First-principles data

Hf$_5$Ru$_4$Cu in P4/mmm by r2SCAN (remark: metallic, and in good metals electrons carry most of the heat) => bulk over shear modulus 2.03, longitudinal sound speed 4.84 km/s, transverse sound speed 2.64 km/s, mean sound speed 2.95 km/s, Debye temperature 342 K, minimum lattice thermal conductivity 0.86 W/(m K)
MgAg$_6$In in Amm2 by r2SCAN => states at the Fermi level per eV per atom of its element (Ag 4d) 0.041, states at the Fermi level per eV per atom of its element (In 5s) 0.12, states at the Fermi level per eV per atom of its element (In 5p) 0.48
Tutton salt Rb$_2$Mg(SeO$_4$)$_2$·6H$_2$O by r2SCAN => electron mass (along a) 0.61 m_e, electron mass (normal to the ab plane) 0.64 m_e, electron mass (along b) 0.66 m_e
Cs$_2$NpO$_4$ (cesium neptunate) in I4/mmm by r2SCAN+rVV10 => volume 19.9 Å³/atom
Mn$_2$Ge in P$\bar{6}$2m by r2SCAN => log moment slope with log volume 0.53, hydrostatic bulk modulus 125 GPa
Sr$_2$MnMoO$_6$ in I4/m by r2SCAN+U => magnetic moment 0.00 μB/atom
Y$_2$MgRh$_4$Ge$_3$ in P$\bar{4}$m2 by r2SCAN => mean Bader basin volume (Y) 15.5 Å³, mean Bader basin volume (Mg) 5.7 Å³, mean Bader basin volume (Rh) 22.1 Å³, mean Bader basin volume (Ge) 17.5 Å³
BaPd$_2$Al$_3$ in Cmcm by r2SCAN => interband ε2 (0.5 eV) 64, interband ε2 (0.75 eV) 48, interband ε2 (1 eV) 35, interband ε2 (1.25 eV) 24, interband ε2 (1.5 eV) 21, interband ε2 (2 eV) 15